Simulation summary

According to EAM (force field), the Ta-Co compound Ta5Co [Cmmm, #65] has a cell volume (12 atoms) of 202.5 Å³.
At the r2SCAN+D3(BJ) level, ZrP2O6F2 [P-3m1, #164] shows a cell volume of 147.1 Å³ and a number of atoms in the cell of 11.
According to hybrid DFT (HSE06), Fe2GeO5 [P42/mbc] has a cell volume (Z = 4) of 355.5 Å³ and a volume per atom of 11.11 Å³.
At the DFT (r2SCAN) level, UAu2Pb [I4/mmm] shows a cell volume of 185.8 Å³, a number of formula units Z of 2 and a volume per atom of 23.23 Å³.
According to PBE+D3, K4ZnAsP [R3m, #160] has a cell volume (hexagonal axes) of 736.5 Å³ and a number of formula units Z of 3.
At the DFT-PBE level, chalcopyrite zinc tin phosphide [I-42d, #122] shows a cell volume of 371.3 Å³ and a number of atoms in the cell of 16.
At the DFT (r2SCAN) level, zirconium copper aluminum silicide (Zr3CuAl3Si2) [P-62m, #189] shows a cell volume of 149.0 Å³ and a number of formula units Z of 1.
According to PET-OMat-S (machine-learned potential), HgSn3SbAs [P2_1/m, #11] has a cell volume (Z = 2) of 336.0 Å³.
At the DFT (r2SCAN) level, Ba4IrRh3Sb4F4 [I-42m, #121] shows a cell volume (Z = 2) of 731.1 Å³ and a volume per atom of 22.85 Å³.
According to PBE+D3(BJ), GaAlB2N4 [P3m1, #156] has a cell volume of 81.20 Å³ and a number of atoms in the cell of 8.
At the DFT (LDA) level, Cs2ZnGe3Te8 [P2_12_12_1, #19] shows a cell volume (Z = 4) of 1858 Å³.
At the DFT-PBEsol level, cubic zirconia [Fm-3m, #225] shows a cell volume of 130.1 Å³, a number of formula units Z of 4 and a volume per atom of 10.84 Å³.